Calculated properties

Q: What does DFT-HSE06 give for Cs2 Hg2 Se3 (#12)?
A: The average first-shell bond length around the Se site is 2.731 Å.